DFT results

compound	symmetry	system	method	magnetic moment per atom [μB/atom]
InIrCa4	P-1	-	r²SCAN	0.0
Rb3Pu3NbS8	R-3m	-	r2SCAN+rVV10	1.1
CsBa3PbBi	Pmc21	-	r2SCAN+rVV10	0.0
Fe5Si	P-3m1	under biaxial strain of -1% in the (0001) plane	GGA-PBEsol	1.5
Ge3SeS2	C2/m	-	r2SCAN+rVV10	0.0
CaPuTiO6	P-31c	-	r²SCAN	0.2
MoZn3Ga3	R-3m	-	r²SCAN	0.0
Ca2Mn(PO4)2·2H2O	P-1	-	r2SCAN+U	0.0